Task: estimate the r2SCAN meta-GGA result for trigonal Al1 Cu2 Ga1 O4 (P3̄m1, no. 164) (for T = 300 K).
Answer: median mean free path of heat-carrying phonons 160 nm, κ-weighted median phonon speed 4.1 km/s and τ_median of heat-conducting phonons 37 ps

Q: What does HISS give for monoclinic Al7 C2 Ga1 O8 (Cm, no. 8)?
A: The theoretical bandgap is 5.7 eV.

Q: What does r2SCAN meta-GGA give for monoclinic Ca2 Cu1 Ge1 (P2₁/m, no. 11)?
A: The E_f is -0.5 eV/atom.

Task: estimate the r2SCAN+rVV10 result for a Ba₂OTe(001)/CZTS(100) junction.
Answer: W_sep 0.381 J/m^2, shortest film–substrate distance 2.51 Å and interface dipole potential step ΔV -1.26 eV

Q: What does r2SCAN+DMFT at 600 K with a fixed double counting, paramagnetic give for orthorhombic Al4 Fe1 Tb1 (Pmma, no. 51) (double counting: fixed, kelvin: 600) (remark: 4f levels left out; 4f moments left out)?
A: The paramagnetic DMFT band gap is 0.0 eV, the m*/m_band (DMFT) is 1.22, the γ_DMFT per f.u. is 7.0 mJ/(mol K²), the maximum single-axis long-lived local moment of the paramagnetic phase from DMFT is 0.22 μB and the largest single-axis instantaneous local moment from dynamical mean-field theory is 1.64 μB.

Task: estimate the HSE06+SOC result for free carriers (electrons) in monoclinic F1 O4 Se1 Y1 (C2/m, no. 12).
Answer: Seebeck coefficient (1e+18 cm⁻³ doping, 300 K) -478 μV/K, Seebeck coefficient (1e+19 cm⁻³ doping, 300 K) -284 μV/K, Seebeck coefficient (1e+20 cm⁻³ doping, 300 K) -124 μV/K and Seebeck coefficient (1e+21 cm⁻³ doping, 300 K) -60 μV/K

Task: estimate the r2SCAN with HSE06 band edges result for a Te vacancy in monoclinic Al1 Cu1 S1 Te1 (Cc, no. 9) (in the growth limit that most favours this defect).
Answer: formation energy for E_F in the middle of the band gap 2.51 eV

Q: What does r2SCAN meta-GGA give for Ba substituting for Rb in rhombohedral Br6 La1 Rb1 Tl2 (R3, no. 146) (substitution level 1/4)?
A: The lattice parameter a is 8.373 Å, the lattice parameter c is 20.61 Å, the mean distance between the dopant and its 6 nearest neighbours is 3.237 Å and the relative change in volume per atom is -0.800 %.

Task: estimate the r2SCAN meta-GGA result for the 193Ir Mössbauer spectrum of Pb2FeIrO8 (Cmmm).
Answer: Ir isomer shift δ (vs. Ir metal) -0.11 mm/s

Q: What does r2SCAN meta-GGA give for trigonal Na1 O8 Rb3 W2 (P3̄m1, no. 164)?
A: The electron DOS mass m_de is 0.61 m_e, the conduction band effective density of states N_c at 300 K is 1.2e+19 per cm³, the spacing of the two lowest CBs is 0.14 eV, the valence-band hole effective mass is 7.1 m_e, the hole DOS effective mass is 16 m_e and the effective density of states at the valence band edge at 300 K is 1.6e+21 per cm³.

Q: What does r2SCAN+rVV10 give for CsNaBa2I6 (R3)?
A: The number of 5p electrons per cesium atom in filled states is 6.0, the occupied Cs 5p band center relative to the valence band maximum is -6.94 eV, the number of 5p electrons per barium atom in filled states is 6.0, the occupied Ba 5p band center relative to the valence band maximum is -11.94 eV, the number of 5p electrons per iodine atom in filled states is 5.8 and the occupied I 5p band center relative to the valence band maximum is -0.71 eV.

Q: What does DFT (PBEsol) give for cubic Ca1 Cd2 Y1 (Fm3̄m, no. 225)?
A: The average volume per atom is 26 Å³/atom.

Task: estimate the DFT-LDA result for hexagonal B4 La1 Zr1 (P6/mmm, no. 191).
Answer: elastic stiffness c33 408.3 GPa, elastic stiffness c44 180.8 GPa, VRH Poisson's ratio 0.146, longitudinal wave velocity of the polycrystalline aggregate 8.010 km/s, transverse elastic wave velocity in the polycrystal 5.157 km/s and elastic Debye temperature θ_D 749.2 K

Task: estimate the HSE06+SOC result for free carriers (electrons) in stannite Ag₂CdGeSe₄ (I4̄2m, no. 121).
Answer: Seebeck coefficient (1e+18 cm⁻³ doping, 300 K) -210 μV/K, Seebeck coefficient (1e+19 cm⁻³ doping, 300 K) -72 μV/K and Seebeck coefficient (1e+20 cm⁻³ doping, 300 K) -22 μV/K

Task: estimate the r2SCAN meta-GGA result for ZrMn5Al (Pnma).
Answer: average QTAIM charge of Zr 1.35 e, average QTAIM charge of Mn -0.38 e and average QTAIM charge of Al 0.57 e

Q: What does r2SCAN meta-GGA give for rhombohedral Cu3 Sc1 Te3 (R3̄, no. 148)?
A: The shear modulus G is 23.3 GPa, the tensile modulus is 60.8 GPa, the Poisson's ratio is 0.30, the D_calc is 6.50 g/cm^3, the inverse volume compressibility is 51.5 GPa and the elastic anisotropy (universal index) is 0.82.

Q: What does optB88-vdW give for Cu2VTeS3 (Cm) (remark: doubtful: it includes the strain energy of another functional's geometry)?
A: The E_f is -0.5 eV/atom.

Q: What does r2SCAN meta-GGA give for FeAl2Se4 (I-4)?
A: The Curie-Weiss temperature θ_CW is -11 K.

Task: estimate the r2SCAN meta-GGA result for monoclinic Cu1 F9 Pd3 (Cc, no. 9).
Answer: magnetic moment per atom 0.0 μB per atom

Task: estimate the r2SCAN meta-GGA result for tetragonal In4 Sr1 (I4/mmm, no. 139) (remark: without LO-TO splitting).
Answer: highest Γ-point phonon frequency 177 cm^-1

Q: What does r2SCAN meta-GGA give for rhombohedral C1 Cl1 Na3 O3 (R3̄c, no. 167)?
A: The effective mass of electrons is 0.54 m_e.

Q: What does DFT (PBEsol) give for hexagonal Rh3 Sn2 Sr1 (P6mm, no. 183)?
A: The ρ_0λ along c is 7.695 10⁻¹⁶ Ω m², the VRH Poisson's ratio is 0.272, the longitudinal wave velocity of the polycrystalline aggregate is 4.774 km/s, the transverse elastic wave velocity in the polycrystal is 2.671 km/s and the elastic Debye temperature θ_D is 326.1 K.

Q: What does DFT (PBEsol) give for Ti2GaO (R3m)?
A: The electronic density of states near the Fermi level (within about 0.2 eV) is 0.642 states/eV per atom, the mean magnitude of the group velocity on the Fermi surface is 2.147 10⁵ m/s, the Hill-averaged shear modulus G_H is 77.00 GPa, the Young's modulus (Voigt–Reuss–Hill average) is 200.4 GPa, the elastic stiffness c11 is 272.4 GPa and the elastic stiffness c12 is 82.33 GPa.

Q: What does r2SCAN meta-GGA give for hexagonal La1 Ni3 Pt2 (P6/mmm, no. 191)?
A: The unsigned quadrupole coupling constant (QCC) of Ni is 6.60 MHz and the highest NQR transition frequency for Ni is 3.52 MHz.

Q: What does HSE06 hybrid DFT give for In on Sn's site next to Zn on Sn's site in rutile SnO2 (P42/mnm) (remark: the host may rearrange around In_Sn–Zn_Sn(-1))?
A: The (-1/-2) level relative to the valence band maximum is 1.56 eV and the (-1/-2) level's depth below the conduction band minimum is 1.28 eV.

Q: What does DFT (PBEsol) give for orthorhombic Co1 Pt2 (Immm, no. 71) (in the unit cell of RhPt₂)?
A: The lowest optical phonon frequency at Γ (imaginary shown as negative) is 90.38 cm^-1.

Task: estimate the r2SCAN meta-GGA result for monoclinic Be1 La2 N1 Si1 (P2₁/m, no. 11).
Answer: average Bader volume per La atom 22.9 Å³, average Bader volume per Be atom 3.7 Å³, average Bader volume per Si atom 35.2 Å³ and average Bader volume per N atom 17.1 Å³

Task: estimate the r2SCAN+U result for Ti4O7 (P1).
Answer: magnetic moment per atom 0.0 μB per atom

Task: estimate the r2SCAN+rVV10 result for glassy 83.7SnO₂·16.3Al₂O₃ (remark: a learned potential made the glass).
Answer: vibrational specific heat (harmonic, T = 500 K) 0.509 J g⁻¹ K⁻¹ and vibrational specific heat (harmonic, T = 600 K) 0.529 J g⁻¹ K⁻¹

Q: What does r2SCAN meta-GGA give for hexagonal Ir2 Y1 Zn3 (P6/mmm, no. 191)?
A: The K_0 is 149 GPa.

Task: estimate the r2SCAN+rVV10 result for C14H20CoN10O8 (P-1).
Answer: depth of the other spin channel's band edge below the valence band maximum 0.85 eV and absolute difference between majority- and minority-spin CBM energies 0.67 eV

Task: estimate the r2SCAN+U result for orthorhombic Bi1 Ga1 Mn1 O5 (Pbam, no. 55).
Answer: shear modulus G 80.8 GPa, tensile modulus 210 GPa, Poisson's ratio 0.30, D_calc 7.45 g/cm^3, inverse volume compressibility 171 GPa and elastic anisotropy (universal index) 0.23